Calculated properties

According to PET-OMat-S (machine-learned potential), Cu2HgSnSe2Te2 (Fmm2) has a volume of 28 Å³ per atom.

At the r2SCAN+rVV10 level, CrFr2As2 (Ibam) shows a magnetisation of 0.13 T and a spin polarisation at Fermi level of 100 %.